First-principles data

formula; symmetry; case; method; remark; result
monoclinic Ba₂Cu₃S₆V; C2/c; -; DFT (r2SCAN); -; "mean phonon frequency (Ba) 64 cm-1; mean phonon frequency (Cu) 124 cm-1; mean phonon frequency (V) 313 cm-1; mean phonon frequency (S) 231 cm-1"
tetragonal BaCe₂FeS₅; I4/mcm; -; DFT (r2SCAN); -; computed least direct gap 0.57 eV
tetragonal GeSe₈V₄; I4̄m2; -; DFT (r2SCAN); -; "site moments (Ge) 0.03 μB; site moments (V) 1.78 μB"
CaPdSi2; Cmcm; -; DFT (r2SCAN); -; "interband ε2 (0.5 eV) 34; interband ε2 (0.75 eV) 24; interband ε2 (1 eV) 24; interband ε2 (1.25 eV) 16; interband ε2 (1.5 eV) 11; interband ε2 (2 eV) 8.3"
orthorhombic BaBiClO₂; Cmcm; -; DFT (r2SCAN); -; "rms displacement along one axis at 298 K (Ba) 0.100 Å; rms displacement along one axis at 298 K (Bi) 0.094 Å; rms displacement along one axis at 298 K (O) 0.107 Å; rms displacement along one axis at 298 K (Cl) 0.144 Å"
trigonal AgAlF₆Zn; P3̄1c; -; DFT (r2SCAN); -; "highest phonon frequency 657 cm-1; highest longitudinal phonon frequency at gamma 657 cm-1; mean phonon frequency 290 cm-1; Debye temperature of the mean phonon frequency 557 K; widest phonon gap 59 cm-1; zero point energy 54.0 meV/atom"
Pd12Cu5Au; C2/m; -; DFT (r2SCAN); -; "plasma frequency 4.82 eV; rms Fermi velocity 3.53 ×10⁵ m/s; resistivity times mean free path 9.95 ×10⁻¹⁶ Ω m²; lowest plasma frequency 4.31 eV; highest plasma frequency 5.18 eV; resistivity times mean free path along best axis 8.37 ×10⁻¹⁶ Ω m²"
cubic GdLiNiSn; F4̄3m; -; DFT (r2SCAN); -; mean spins with what they induce (Gd) 7 μB
tetragonal F₅GeK₂NaO; I4mm; -; HSEsol; -; computed band gap 5.26 eV
monoclinic C₄H₄MnN₈O₂; P2₁/c; -; r2SCAN+rVV10; -; "hole mass (along c) 1.6 m_e; hole mass (along b) 3.1 m_e"
monoclinic NO₂Zr₅; C2/c; -; DFT (r2SCAN); metallic, and in good metals electrons carry most of the heat; "electronic thermal conductivity by Wiedemann Franz at 300 K 5.4 W/(m K); bulk over shear modulus 1.66; longitudinal sound speed 6.89 km/s; transverse sound speed 3.99 km/s; mean sound speed 4.42 km/s; Debye temperature 534 K; minimum lattice thermal conductivity 1.4 W/(m K)"
monoclinic Bi₂ClISe₂; Cm; -; DFT (LDA); -; formation energy -0.62 eV per atom
RbLiYCl5; C2/c; -; r2SCAN+rVV10 shifted to the HSE06 gap; -; "refractive index at long wavelengths 1.64; electronic permittivity 2.68; refractive index at 589 nm 1.66; birefringence at long wavelengths 0.020; birefringence at 589 nm 0.021; Abbe number 43"
Ca3Pa2ZrN6; C2/m; -; DFT (r2SCAN); -; "nearest neighbours (Zr–N) 2.33 Å; nearest neighbours (Pa–N) 2.34 Å; nearest neighbours (Ca–N) 2.53 Å"
orthorhombic lanthanum indate; Pnma; -; harmonic phonons in HSE06 (as a correction to r2SCAN's); -; "root-mean-square displacement of O along one axis at 298 K by HSE06 0.09 Å; mean frequency of O's phonons by HSE06 373 cm⁻¹"
cubic SiC (silicon carbide); F4̄3m; migration of the nitrogen interstitial, 3C, singly positive, unpaired electrons: 2; DFT (r2SCAN); "If the spin changes on the way, to 0 unpaired electrons, the barrier in r2SCAN could be as low as 1.42 eV; If the spin changes on the way, to 0 unpaired electrons, the barrier in HSE06 could be as low as 1.19 eV"; migration barrier (in all three dimensions) 2.69 eV
Na2MgSiS4; I-42m; -; DFT (r2SCAN); -; electron effective mass 0.28 electron masses
LiSb3O4Br2; Amm2; -; hybrid DFT (HSE06); -; longest distance from Br to its first shell of neighbours 4.314 Å
trigonal Hf₂S₂Se₄Sn; P3m1; ε_biax = -3% in the (0001) plane; HSE06+D3(BJ); -; volume 21.9 Å³ per atom
orthorhombic GeNTi₃; Cmcm; -; DFT (r2SCAN); -; "electrons per atom (filled shells, N 2p) 4.1; band centre from the Fermi level (filled shells, N 2p) -5.32 eV"
tetragonal AgGeInTe₄; I4̄; -; r2SCAN + spin-orbit coupling; The undoped crystal's own electrons and holes change the coefficient by 10 μV/K or more up to 10¹⁸ per cm³ at 900 K, and the second set's often at heavier doping and lower temperature too. Those values hang on the gap, and on giving electrons and holes the same relaxation time. r2SCAN usually makes a gap too narrow. HSE06 gives these bands a gap of 1.10 eV; "undoped Seebeck coefficient (a, 600 K) 131 μV/K; undoped Seebeck coefficient (a, 900 K) 108 μV/K; undoped Seebeck coefficient (c, 600 K) -25 μV/K; undoped Seebeck coefficient (c, 900 K) 33 μV/K"
tetragonal Al₂Cu₃Mo; P4/mmm; -; hybrid DFT (HSE06); -; volume 13.2 Å³ per atom
hexagonal AlZnZr; P6₃/mmc; -; DFT (r2SCAN); -; "plasma frequency 4.07 eV; rms Fermi velocity 5.74 ×10⁵ m/s; resistivity times mean free path 17.6 ×10⁻¹⁶ Ω m²; lowest plasma frequency 2.87 eV; highest plasma frequency 5.76 eV; resistivity times mean free path along best axis 9.54 ×10⁻¹⁶ Ω m²"
rhombohedral Pd₃Se₂Sn₂; R3̄m; -; DFT (r2SCAN); -; states at Fermi level with spin-orbit coupling 0.52 per eV per atom
tetragonal Pt₉VY₂; P4/mmm; -; r2SCAN + spin-orbit coupling; -; "orbital moments (spins along c, V) 0.077 μB; orbital moments (spins along a, V) 0.040 μB"
monoclinic GaNbO₅Pb; C2/c; -; DFT (r2SCAN); -; r2SCAN gap without the coupling 2.67 eV
Cu2ZnSi; R3m; -; hybrid DFT (HSE06); -; computed band gap 0.00 eV
Sc2SeO; R-3m; -; HISS; doubtful; computed band gap 0.27 eV
monoclinic CrHfLiSe₄; P2/m; -; r2SCAN shifted to the HSE06 gap; -; "computed onset above band gap 0.17 eV; onset of direct absorption at 10 per μm 2.02 eV; direct absorption at 589 nm 28 per μm; efficiency of an ideal solar cell 0.5 μm thick by direct absorption 27.1 %"
rhombohedral BiNi₂SbSc₂; R3m; selenium incorporated on the antimony sublattice (Se_Sb), doped with 25% selenium; DFT (r2SCAN); -; "lattice constant a 4.330 Å; lattice constant c 21.23 Å; mean distance from the doped site to its 4 nearest neighbours 2.628 Å; change in volume per atom -1.159 %"
monoclinic HgSSeTe₂Zn₃; Cm; -; DFT (PBEsol); -; formation energy -0.43 eV per atom
tetragonal LaO₂TeY; I4mm; at T = 600 K; DFT (r2SCAN); -; "lattice thermal conductivity (a) 3.3 W/(m K); lattice thermal conductivity (b) 3.3 W/(m K); lattice thermal conductivity (c) 1.1 W/(m K)"